Calculated properties

Calculations on GeBrF (Pnma) with rev-vdW-DF2 yield a crystal density of 3.84 g/cc. Calculations on hcp Pb (P6$_{3}$/mmc, #194) with DFT-PBEsol yield a bulk modulus of 47 GPa. Measurements on it find a bulk modulus of 46.63 GPa (hcp, high-pressure phase, extrapolated to zero pressure, diamond anvil XRD). Calculations on half-Heusler SnNiHf (F$\bar{4}$3m, #216) (biaxially strained by +1.2% in the (001) plane) with GW (G0W0 from PBE) yield a theoretical minimum vertical band gap of 1.792 eV. With HSE06 with 50% exact exchange, we obtain for Bi$_{3}$La$_{2}$Li$_{3}$ (R$\bar{3}$m, #166) (share: 50) an energy gap E$_{g}$ from HSE06 with a mixing parameter of 50% of 0.32 eV.